Simulation summary

r²SCAN gives a (100)-oriented tetragonal ScCo4Sb2 surface [P42/mnm] (7.3 Å thick film) an electronic density of states near the Fermi level (within about 0.2 eV) of 0.523 states/eV per atom, an electron spin polarization in an energy window around EF of -49.91 % and a largest on-site spin moment of 1.954 μ_B.
HSE gives VCrNi8 [P4/m] an electronic density of states near the Fermi level (within about 0.2 eV) of 0.566 states/eV per atom.
MS-B86bl gives monoclinic PtTa2Te6 [C2/m] (with the lattice vectors of PtV2Te6) an electronic density of states near the Fermi level (within about 0.2 eV) of 0.496 states/eV per atom.
DFT-LDA predicts that tetragonal HfPd [P4/nmm] has an electronic density of states near the Fermi level (within about 0.2 eV) of 0.867 states/eV per atom and a mean Fermi velocity ⟨vF⟩ of 2.582 10⁵ m/s.